Computed values

Calculations on AlF$_{3}$ [#2] with r2SCAN yield a unit-cell volume (64 atoms) of 703.4 Å³ and a volume per atom of 10.99 Å³.

Calculations on TaNiSi [#166] with MACE-MPA-0 (machine-learned potential) yield a unit-cell volume (hexagonal axes) of 276.0 Å³, a number of atoms in the cell of 18 and a volume per atom of 15.34 Å³.

Calculations on RuNiAgAl$_{2}$ [#107] with r2SCAN+rVV10 yield a unit-cell volume of 134.7 Å³ and a number of formula units Z of 2.

Calculations on CaZrIr$_{2}$ [#123] with r2SCAN+SOC yield a unit-cell volume of 75.32 Å³ and a number of formula units Z of 1.

With PBEsol, we obtain for ordered HgTe$_{0.25}$S$_{0.75}$ [#215] a unit-cell volume (8 atoms) of 221.3 Å³.

Calculations on Pt$_{3}$Al [#221] with MEAM (force field) yield a unit-cell volume of 57.93 Å³ and a number of formula units Z of 1.

With LDA, we obtain for InScO3 [R32] a unit-cell volume (hexagonal axes) of 358.2 Å³ and a number of atoms in the cell of 30.

Calculations on Na$_{2}$AsTe$_{3}$ [#14] with r2SCAN+rVV10 yield a unit-cell volume (24 atoms) of 801.4 Å³.

Calculations on HfLiGe [I4/mmm] with PET-MAD-S 1.6 (machine-learned potential) yield a unit-cell volume of 207.0 Å³ and a number of atoms in the cell of 12.

Calculations on ZrRhPdCu [Pmmm] with PBEsol yield a unit-cell volume of 59.08 Å³ and a number of formula units Z of 1.

With HSE06+D3, we obtain for ilmenite-type ZnSiO$_{3}$ [#148] a unit-cell volume (hexagonal axes) of 263.1 Å³ and a number of atoms in the cell of 30.

Calculations on CaLa$_{2}$VO$_{6}$ [#148] with MACE-MPA-0 (machine-learned potential) yield a unit-cell volume (hexagonal axes, Z = 3) of 411.4 Å³ and a volume per atom of 13.71 Å³.